{"formula": "Sc11Mg9Pt4", "sg": "Cmmm", "xc": "r²SCAN", "mean Bader effective charge Q_B of Sc [e]": 1.19, "mean Bader effective charge Q_B of Pt [e]": -3.13}
{"formula": "SrS₄O₁₃", "sg": "C2/c", "xc": "r²SCAN", "mean Bader effective charge Q_B of Sr [e]": 1.79, "mean Bader effective charge Q_B of S [e]": 3.93, "mean Bader effective charge Q_B of O [e]": -1.35}